Calculated properties

With MACE-MPA-0 (machine-learned potential), we obtain for Fe4Ga3Ge (#146) a volume of the conventional unit cell (hexagonal axes, 24 atoms) of 320.3 Å³. Calculations on Ca6SnSiNF (#216) with BEEF-vdW yield a volume of the conventional unit cell of 929.9 Å³, a number of formula units Z of 4 and a volume per atom of 23.25 Å³. Calculations on GdAuSn (#216) with MACE-MPA-0 (machine-learned potential) yield a volume of the conventional unit cell of 312.7 Å³ and a number of formula units Z of 4. Calculations on wurtz-stannite Ag2HgGeS4 (#31) with r²SCAN yield a volume of the conventional unit cell (16 atoms) of 370.1 Å³.